DFT results

In5Ga2Sn (space group P-1) by DFT-r2SCAN -> 11 component of the elastic stiffness tensor in Voigt notation 55.6 GPa, 12 component of the elastic stiffness tensor in Voigt notation 33.7 GPa, 13 component of the elastic stiffness tensor in Voigt notation 44.1 GPa, 22 component of the elastic stiffness tensor in Voigt notation 60.8 GPa, 23 component of the elastic stiffness tensor in Voigt notation 36.7 GPa, 33 component of the elastic stiffness tensor in Voigt notation 53.3 GPa
Sn2Se2S (space group Immm, #71) by r²SCAN+rVV10 -> 11 component of the elastic stiffness tensor in Voigt notation 105 GPa, 12 component of the elastic stiffness tensor in Voigt notation 10.7 GPa, 13 component of the elastic stiffness tensor in Voigt notation 18.6 GPa, 22 component of the elastic stiffness tensor in Voigt notation 103 GPa, 23 component of the elastic stiffness tensor in Voigt notation 9.4 GPa, 33 component of the elastic stiffness tensor in Voigt notation 54.0 GPa
Zn2Ba2B6O13 (space group P-1, #2) by DFT-r2SCAN -> 11 component of the elastic stiffness tensor in Voigt notation 138 GPa, 12 component of the elastic stiffness tensor in Voigt notation 61.4 GPa, 13 component of the elastic stiffness tensor in Voigt notation 34.8 GPa, 22 component of the elastic stiffness tensor in Voigt notation 167 GPa, 23 component of the elastic stiffness tensor in Voigt notation 23.5 GPa, 33 component of the elastic stiffness tensor in Voigt notation 101 GPa
zirconium molybdenum gallium carbide Zr2Mo4Ga3C3 (space group C2/c, #15) by DFT-r2SCAN -> 44 component of the elastic stiffness tensor in Voigt notation 96.2 GPa, 55 component of the elastic stiffness tensor in Voigt notation 98.6 GPa, 66 component of the elastic stiffness tensor in Voigt notation 107 GPa, 15 component of the elastic stiffness tensor in Voigt notation 2.3 GPa, 25 component of the elastic stiffness tensor in Voigt notation -3.6 GPa, 35 component of the elastic stiffness tensor in Voigt notation 1.7 GPa
RbCrUO6(NO3) (space group P21/c) by DFT-r2SCAN -> 44 component of the elastic stiffness tensor in Voigt notation 7.5 GPa, 55 component of the elastic stiffness tensor in Voigt notation 13.9 GPa, 66 component of the elastic stiffness tensor in Voigt notation 8.8 GPa, 15 component of the elastic stiffness tensor in Voigt notation -2.2 GPa, 25 component of the elastic stiffness tensor in Voigt notation 1.9 GPa, 35 component of the elastic stiffness tensor in Voigt notation -12.5 GPa
scandium hafnium niobium nitride Sc2HfNbN4 (space group P2/m, #10) by DFT-r2SCAN -> 44 component of the elastic stiffness tensor in Voigt notation 189 GPa, 55 component of the elastic stiffness tensor in Voigt notation 189 GPa, 66 component of the elastic stiffness tensor in Voigt notation 175 GPa, 15 component of the elastic stiffness tensor in Voigt notation -26.2 GPa, 25 component of the elastic stiffness tensor in Voigt notation 28.7 GPa, 35 component of the elastic stiffness tensor in Voigt notation -0.5 GPa
Mn3NbP4O16 (space group P1, #1) by r²SCAN+U -> 45 component of the elastic stiffness tensor in Voigt notation 2.2 GPa, 46 component of the elastic stiffness tensor in Voigt notation 2.6 GPa, 56 component of the elastic stiffness tensor in Voigt notation -1.3 GPa
lanthanum manganese iron silicide LaMnFeSi2 (space group I-4m2, #119) by DFT-r2SCAN -> 11 component of the elastic stiffness tensor in Voigt notation 168 GPa, 12 component of the elastic stiffness tensor in Voigt notation 40.8 GPa, 13 component of the elastic stiffness tensor in Voigt notation 61.2 GPa, 33 component of the elastic stiffness tensor in Voigt notation 165 GPa, 44 component of the elastic stiffness tensor in Voigt notation 91.0 GPa, 66 component of the elastic stiffness tensor in Voigt notation 76.1 GPa
copper magnesium rhodium sulfide Cu2MgRh4S8 (space group R-3m, #166) by DFT-r2SCAN -> 11 component of the elastic stiffness tensor in Voigt notation 178 GPa, 12 component of the elastic stiffness tensor in Voigt notation 74.1 GPa, 13 component of the elastic stiffness tensor in Voigt notation 76.7 GPa, 33 component of the elastic stiffness tensor in Voigt notation 234 GPa, 44 component of the elastic stiffness tensor in Voigt notation 45.2 GPa, 14 component of the elastic stiffness tensor in Voigt notation -4.2 GPa
iron titanium fluoride FeTiF6 (space group P-1, #2) by r²SCAN+U -> 24 component of the elastic stiffness tensor in Voigt notation -20.9 GPa, 25 component of the elastic stiffness tensor in Voigt notation 5.7 GPa, 26 component of the elastic stiffness tensor in Voigt notation 3.6 GPa, 34 component of the elastic stiffness tensor in Voigt notation -0.3 GPa, 35 component of the elastic stiffness tensor in Voigt notation 0.4 GPa, 36 component of the elastic stiffness tensor in Voigt notation -1.0 GPa
TiBaGeO5 (space group C2/c, #15) by DFT-r2SCAN (remark: elastically unstable) -> 46 component of the elastic stiffness tensor in Voigt notation 17.1 GPa
CaBa2SeO6 (space group Fm-3m, #225) by DFT-r2SCAN -> 11 component of the elastic stiffness tensor in Voigt notation 229 GPa, 12 component of the elastic stiffness tensor in Voigt notation 70.7 GPa, 44 component of the elastic stiffness tensor in Voigt notation 72.5 GPa
barium platinum arsenide Ba6Pt2As (space group C2/m, #12) by r²SCAN+rVV10 -> 44 component of the elastic stiffness tensor in Voigt notation 5.9 GPa, 55 component of the elastic stiffness tensor in Voigt notation 8.8 GPa, 66 component of the elastic stiffness tensor in Voigt notation 7.5 GPa, 15 component of the elastic stiffness tensor in Voigt notation 3.0 GPa, 25 component of the elastic stiffness tensor in Voigt notation 2.3 GPa, 35 component of the elastic stiffness tensor in Voigt notation 6.0 GPa
Bi2Ta6O19 (space group P63/mcm) by DFT-r2SCAN (remark: elastically unstable) -> 11 component of the elastic stiffness tensor in Voigt notation 218 GPa, 12 component of the elastic stiffness tensor in Voigt notation 285 GPa, 13 component of the elastic stiffness tensor in Voigt notation 85.6 GPa, 33 component of the elastic stiffness tensor in Voigt notation 325 GPa, 44 component of the elastic stiffness tensor in Voigt notation 70.9 GPa
BaCa2LaPd intermetallic (space group P4/mmm, #123) by DFT-r2SCAN -> 11 component of the elastic stiffness tensor in Voigt notation 45.8 GPa, 12 component of the elastic stiffness tensor in Voigt notation 11.7 GPa, 13 component of the elastic stiffness tensor in Voigt notation 17.2 GPa, 33 component of the elastic stiffness tensor in Voigt notation 64.8 GPa, 44 component of the elastic stiffness tensor in Voigt notation 15.3 GPa, 66 component of the elastic stiffness tensor in Voigt notation 8.7 GPa
lanthanum palladium fluoride LaPdF6 (space group P-1, #2) by DFT-r2SCAN -> 24 component of the elastic stiffness tensor in Voigt notation 14.9 GPa, 25 component of the elastic stiffness tensor in Voigt notation -11.9 GPa, 26 component of the elastic stiffness tensor in Voigt notation -13.6 GPa, 34 component of the elastic stiffness tensor in Voigt notation -32.7 GPa, 35 component of the elastic stiffness tensor in Voigt notation -16.5 GPa, 36 component of the elastic stiffness tensor in Voigt notation -9.6 GPa
Nb2Mn3Fe intermetallic (space group C2, #5) by DFT-r2SCAN -> 11 component of the elastic stiffness tensor in Voigt notation 242 GPa, 12 component of the elastic stiffness tensor in Voigt notation 77.6 GPa, 13 component of the elastic stiffness tensor in Voigt notation 51.8 GPa, 22 component of the elastic stiffness tensor in Voigt notation 248 GPa, 23 component of the elastic stiffness tensor in Voigt notation 66.0 GPa, 33 component of the elastic stiffness tensor in Voigt notation 260 GPa
ZrTiCo11 intermetallic (space group Imm2, #44) by DFT-r2SCAN -> 11 component of the elastic stiffness tensor in Voigt notation 320 GPa, 12 component of the elastic stiffness tensor in Voigt notation 143 GPa, 13 component of the elastic stiffness tensor in Voigt notation 128 GPa, 22 component of the elastic stiffness tensor in Voigt notation 320 GPa, 23 component of the elastic stiffness tensor in Voigt notation 111 GPa, 33 component of the elastic stiffness tensor in Voigt notation 321 GPa
Zr3TaRu4 intermetallic (space group R-3m, #166) by DFT-r2SCAN -> 11 component of the elastic stiffness tensor in Voigt notation 315 GPa, 12 component of the elastic stiffness tensor in Voigt notation 151 GPa, 13 component of the elastic stiffness tensor in Voigt notation 161 GPa, 33 component of the elastic stiffness tensor in Voigt notation 304 GPa, 44 component of the elastic stiffness tensor in Voigt notation 92.1 GPa, 14 component of the elastic stiffness tensor in Voigt notation 15.1 GPa
silver palladium fluoride Ag3PdF7 (space group Cm, #8) by DFT-r2SCAN -> 11 component of the elastic stiffness tensor in Voigt notation 71.4 GPa, 12 component of the elastic stiffness tensor in Voigt notation 43.0 GPa, 13 component of the elastic stiffness tensor in Voigt notation 45.3 GPa, 22 component of the elastic stiffness tensor in Voigt notation 65.5 GPa, 23 component of the elastic stiffness tensor in Voigt notation 44.6 GPa, 33 component of the elastic stiffness tensor in Voigt notation 66.6 GPa
niobium iron germanide NbFeGe (space group Amm2, #38) by DFT-r2SCAN -> 44 component of the elastic stiffness tensor in Voigt notation 83.9 GPa, 55 component of the elastic stiffness tensor in Voigt notation 121 GPa, 66 component of the elastic stiffness tensor in Voigt notation 123 GPa
titanium niobium phosphide TiNbP (space group Pnma, #62) by DFT-r2SCAN -> 44 component of the elastic stiffness tensor in Voigt notation 139 GPa, 55 component of the elastic stiffness tensor in Voigt notation 93.2 GPa, 66 component of the elastic stiffness tensor in Voigt notation 150 GPa
CrMnAl24 (space group C2/m) by DFT-r2SCAN -> 46 component of the elastic stiffness tensor in Voigt notation 0.1 GPa
Mg2Al3TiS8 (space group R-3m) by DFT-r2SCAN -> 11 component of the elastic stiffness tensor in Voigt notation 146 GPa, 12 component of the elastic stiffness tensor in Voigt notation 57.8 GPa, 13 component of the elastic stiffness tensor in Voigt notation 52.7 GPa, 33 component of the elastic stiffness tensor in Voigt notation 151 GPa, 44 component of the elastic stiffness tensor in Voigt notation 24.9 GPa, 14 component of the elastic stiffness tensor in Voigt notation 15.4 GPa